First-principles data

- MoIrCo5Al (space group Amm2), -0.5% (100) biaxial strain: MACE-MPA-0 (machine-learned potential) energy relative to the unstrained structure 0.772 meV per atom, average of the two in-plane principal stresses (tension taken as positive) -2.061 GPa
- TbBi2O4Br (space group P4/mmm), selenium-for-bromine substitution (Se(Br)), optimal growth conditions for forming the defect: r2SCAN with HSE06 band edges defect formation energy of the 0 charge state for EF at the valence band edge 0.49 eV, defect formation energy of the -1 charge state for EF at the valence band edge 1.58 eV
- BaHI3O9 (space group P21/c), H vacancy: r2SCAN with HSE06 band edges (0/-1) CTL above the VBM 1.43 eV, (0/-1) CTL below the CBM 3.31 eV
- KVCl6 (space group R-3): rSCAN calculated minimum vertical band gap 1.141 eV
- ZnSe (100)/SrSe (100) interface: r2SCAN+rVV10 interface separation energy 0.20 J/m², shortest nearest-neighbour distance across the interface 3.23 angstrom, interface dipole potential 0.34 eV
- NaSr2TeO6 (space group P21/c): r²SCAN N(EF) 0.36 per eV per atom
- Ba2Ca2AgAu3Bi4 (space group Cm): PET-OMat-S (machine-learned potential) heat of formation -0.69 eV/atom
- Ba2Sr6Ca3 (space group Immm): r²SCAN magnetization 0.006 T, electron spin polarisation at εF 4 %
- La4GaTe3 (space group Pm-3m): r2SCAN+rVV10 compression modulus 59 GPa
- MgTe6O13 (space group R-3): r²SCAN optical permittivity ε_opt 4.74, ionic permittivity 19.4, refractive index (RI) 2.18, birefringence 0.137, below-gap reflectance 0.137, electronic polarizability αe 38.1 Å³ per formula unit
- Ca8AuSb5 (space group I-4): r2SCAN shifted to the HSE06 gap with spin–orbit coupling calculated absorption edge offset above Eg 0.33 eV, direct absorption edge (α = 10 μm⁻¹) 1.49 eV, direct-transition absorption coefficient α(589 nm) 30 per μm, limiting efficiency of a 0.5-micrometre-thick solar cell based on the direct absorption spectrum 19.1 %
- Si3CO8 (space group C2): SevenNet-0+D3(BJ) (machine-learned potential) heat of formation -2.30 eV/atom